First-principles data

| formula | symmetry | system | theory | remark | magnetic moment per atom [μ_B/atom] |
|---|---|---|---|---|---|
| SrYNiTe3 | C2/m | - | r2SCAN+rVV10 | - | 0.0 |
| Al1 Bi2 O5 | Pmc21 | - | r2SCAN+rVV10 | - | 0.0 |
| Be1 Ga2 N4 Si1 | Pc | - | DFT (r2SCAN) | - | 0.0 |
| Fe3 Te4 | R-3 | - | DFT (r2SCAN) | - | 1.0 |
| As1 V1 | Cmcm | - | DFT (r2SCAN) | - | 0.0 |
| Ba1 Sr19 | P4/mmm | - | DFT (r2SCAN) | - | 0.2 |
| Ni1 O5 Pd1 Sr2 | Cmc21 | - | r2SCAN+U | - | 0.0 |
| Co1 Fe3 Mn2 | C2/m | under biaxial strain of +0.8% in the (001) plane | DFT (PBEsol) | doubtful | 0.2 |
| Ce2InBr8 | C2/m | - | r2SCAN+U | - | 0.0 |
| Nb1 Ni6 Zn1 | P4/mmm | - | DFT (r2SCAN) | - | 0.1 |
| Al2 Ge1 N4 Zn1 | Pmn21 | - | hybrid DFT (HSE06) | - | 0.0 |
| N6 W1 Zr3 | R3 | - | DFT (r2SCAN) | - | 0.0 |
| Cl4 Fe1 | Cmmm | - | PBEsol+SOC | - | 0.0 |
| S1 V1 | Pmmn | - | DFT (r2SCAN) | - | 0.0 |
| Ge1 Y3 Zn3 | Imm2 | - | DFT (r2SCAN) | - | 0.0 |
| Ag1 As2 La2 Mn1 O2 | P-4m2 | - | DFT (r2SCAN) | - | 0.5 |